Within r2SCAN+rVV10, Ge4SeTe3 (No. 13) is found to have a total magnetic moment per formula unit of 0.00 μB. Co3O4Sr (No. 221) was studied in HSE06 (remark: another spin order may be lower), where its total magnetic moment per formula unit equals 9.00 μB. Within PBE, quartz-type BAsO4 (P3121) is found to have a total magnetic moment per formula unit of 0.00 μB. Within r2SCAN, Ni8IrAl8Si2 (R-3m) is found to have a total magnetic moment per formula unit of 0.00 μB. Within r2SCAN, lutetium trifluoride (No. 221) is found to have a total magnetic moment per formula unit of 0.00 μB. As2CuDy (No. 129) was studied in PBEsol (remark: doubtful: the run may have ended in a false, metastable or unconverged electronic or spin state; other calculations of this phase find no net moment), where its total magnetic moment per formula unit equals 4.85 μB. Within r2SCAN, CaPbO3 (Pnma) is found to have a total magnetic moment per formula unit of 0.00 μB. Within r2SCAN+rVV10, B4F34GeMg3Sb4 (No. 148) is found to have a total magnetic moment per formula unit of 0.00 μB. aluminum monosulfide (No. 58) was studied in r2SCAN+rVV10, where its total magnetic moment per formula unit equals 0.00 μB. Within RPBE, chromium(III) sulphate (No. 148) (remark: in its own antiferromagnetic order) is found to have a total magnetic moment per formula unit of 0.00 μB. Within r2SCAN, CoO4P2 (No. 135) is found to have a total magnetic moment per formula unit of 0.00 μB. VNiSi (F-43m) was studied in PBE+SOC (remark: another spin order may be lower), where its total magnetic moment per formula unit equals 0.92 μB. GeOS4V3 (No. 3) was studied in r2SCAN+rVV10, where its total magnetic moment per formula unit equals 0.00 μB. CCo2GaY (No. 63) was studied in r2SCAN, where its total magnetic moment per formula unit equals 0.00 μB. Cs2O4PtRb2 (No. 12) was studied in r2SCAN, where its total magnetic moment per formula unit equals 0.00 μB. Within LDA, Ca2PtPb (P4/mmm) is found to have a total magnetic moment per formula unit of 0.00 μB. Within r2SCAN+rVV10, BrHOSn (No. 160) is found to have a total magnetic moment per formula unit of 0.00 μB. CuGaGeTe4 (No. 82) was studied in HSE06, where its total magnetic moment per formula unit equals 0.00 μB. Within r2SCAN, CuFeOSe (No. 156) (remark: not the ground state) is found to have a total magnetic moment per formula unit of 4.46 μB. Within r2SCAN+rVV10, SrI2·6H2O (No. 150) is found to have a total magnetic moment per formula unit of 0.00 μB. LiS2Y (No. 166) was studied in PBE, where its total magnetic moment per formula unit equals 0.00 μB. Ba8Bi4GaO24Sc3 (No. 221) was studied in r2SCAN, where its total magnetic moment per formula unit equals 0.00 μB. Within MS0, CoN5Zr4 (No. 87) (remark: not the ground state) is found to have a total magnetic moment per formula unit of 2.32 μB. Within HSE06, AuCsTe3U (No. 63) (remark: other calculations of this phase find no net moment) is found to have a total magnetic moment per formula unit of 2.00 μB.